Simulation summary

With VASP (PBE), we obtain for Cu/Cu(100) at +2% strain, 345 K and 0.1 ML/s an energy barrier for adatom migration on a terrace of 0.575 eV, a barrier for diffusion down a step of 0.671 eV, a log10 of the island density in cm⁻² of 12.66, a share of the seed surface remaining bare after 1 ML of growth of 25.9 % and a fraction of atoms incorporated into the seed layer by exchange of 0.0 %.